1. GaHCl₂ in C2/c, No. 15: r2SCAN+rVV10 elastic constant (C46) -1.4 GPa
2. Sr2Pd4ZnAs3 in P-4m2: r2SCAN mean Bader basin volume (Sr) 18.1 Å³, mean Bader basin volume (Pd) 20.5 Å³, mean Bader basin volume (Zn) 15.1 Å³, mean Bader basin volume (As) 21.2 Å³